We ran r2SCAN with spin–orbit coupling on holes in Nb2O5 [C2] and found that its highest power factor over relaxation time (300 K) is 8.0 ×10¹⁰ W/(m K² s), its highest power factor over relaxation time (600 K) is 25 ×10¹⁰ W/(m K² s) and its highest power factor over relaxation time (900 K) is 45 ×10¹⁰ W/(m K² s).
When electrons in CuErBaS3 [Cmcm] is calculated with r2SCAN with spin–orbit coupling, the highest power factor over relaxation time (300 K) is 3.7 ×10¹⁰ W/(m K² s), the highest power factor over relaxation time (600 K) is 10 ×10¹⁰ W/(m K² s) and the highest power factor over relaxation time (900 K) is 19 ×10¹⁰ W/(m K² s).
When holes in Sr(BH4)2 [Pbcn] is calculated with HSE06 with spin–orbit coupling, the highest power factor over relaxation time (300 K) is 7.6 ×10¹⁰ W/(m K² s), the highest power factor over relaxation time (600 K) is 16 ×10¹⁰ W/(m K² s) and the highest power factor over relaxation time (900 K) is 20 ×10¹⁰ W/(m K² s).
When holes in Ag2ZnAlF7 [Imma] is calculated with r2SCAN with spin–orbit coupling (remark: The holes are so heavy that they may hop rather than move in bands, which the calculation assumes), the highest power factor over relaxation time (300 K) is 3.5 ×10¹⁰ W/(m K² s), the highest power factor over relaxation time (600 K) is 2.9 ×10¹⁰ W/(m K² s) and the highest power factor over relaxation time (900 K) is 2.4 ×10¹⁰ W/(m K² s).
When holes in CdHgOSe [Pca21] is calculated with r2SCAN with spin–orbit coupling (remark: The undoped crystal's own electrons and holes change the coefficient by 10 μV/K or more up to 10²⁰ per cm³ at 300 K, up to 10²¹ at 600 K and up to 10²¹ at 900 K, and the second set's often at heavier doping and lower temperature too. Those values, of which some even have their sign reversed, hang on the overlap, and on giving electrons and holes the same relaxation time. r2SCAN can close a real gap. HSE06 gives these bands a gap of 0.16 eV), the highest power factor over relaxation time (300 K) is 11 ×10¹⁰ W/(m K² s), the highest power factor over relaxation time (600 K) is 22 ×10¹⁰ W/(m K² s) and the highest power factor over relaxation time (900 K) is 24 ×10¹⁰ W/(m K² s).
We ran HSE06 with spin–orbit coupling on holes in YOF [P21/c] and found that its highest power factor over relaxation time (300 K) is 49 ×10¹⁰ W/(m K² s), its highest power factor over relaxation time (600 K) is 75 ×10¹⁰ W/(m K² s) and its highest power factor over relaxation time (900 K) is 83 ×10¹⁰ W/(m K² s).
We ran HSE06 with spin–orbit coupling on holes in Ba2GeS4 [Pnma] and found that its highest power factor over relaxation time (300 K) is 13 ×10¹⁰ W/(m K² s), its highest power factor over relaxation time (600 K) is 32 ×10¹⁰ W/(m K² s) and its highest power factor over relaxation time (900 K) is 44 ×10¹⁰ W/(m K² s).
When electrons in Sn3PbTe4 [Pm-3m] is calculated with r2SCAN with spin–orbit coupling (remark: The undoped crystal's own electrons and holes change the coefficient by 10 μV/K or more up to 10¹⁹ per cm³ at 300 K, up to 10²⁰ at 600 K and up to 10²⁰ at 900 K, and the second set's often at heavier doping and lower temperature too. Those values, of which some even have their sign reversed, hang on the overlap, and on giving electrons and holes the same relaxation time. r2SCAN can close a real gap. HSE06 gives these bands no gap), the highest power factor over relaxation time (with a coefficient of at least 100 microvolt per K, 600 K) is 54 ×10¹⁰ W/(m K² s).
We ran r2SCAN with spin–orbit coupling on holes in InZn3AgS5 [P1] and found that its highest power factor over relaxation time (300 K) is 6.9 ×10¹⁰ W/(m K² s), its highest power factor over relaxation time (600 K) is 17 ×10¹⁰ W/(m K² s) and its highest power factor over relaxation time (900 K) is 22 ×10¹⁰ W/(m K² s).
We ran r2SCAN with spin–orbit coupling on holes in SnMgAsP [I212121] and found that its highest power factor over relaxation time (with a coefficient of at least 100 microvolt per K, 300 K) is 11 ×10¹⁰ W/(m K² s).
We ran HSE06 with spin–orbit coupling on electrons in GaSiO3 [P-31m] and found that its highest power factor over relaxation time (with a coefficient of at least 100 microvolt per K, 300 K) is 2.6 ×10¹⁰ W/(m K² s) and its highest power factor over relaxation time (with a coefficient of at least 100 microvolt per K, 600 K) is 27 ×10¹⁰ W/(m K² s).
When electrons in Pb2TeO5 [C2/c] is calculated with HSE06 with spin–orbit coupling, the highest power factor over relaxation time (300 K) is 5.5 ×10¹⁰ W/(m K² s), the highest power factor over relaxation time (600 K) is 15 ×10¹⁰ W/(m K² s) and the highest power factor over relaxation time (900 K) is 29 ×10¹⁰ W/(m K² s).